First-principles data

Formula & Space group & Method & ρ × λ (worst axis) [×10⁻¹⁶ Ω m²] \\
\hline
Nb2Pt9Ga & P4/mmm, No. 123 & r²SCAN & 44.7 \\
Sc4RhZnGa2 & R-3m, No. 166 & r²SCAN & 18.4 \\
CaAg6Ga4 & P-6m2, No. 187 & r²SCAN & 15.6 \\
YPtAu2 & I4/mmm, No. 139 & r²SCAN & 15.4 \\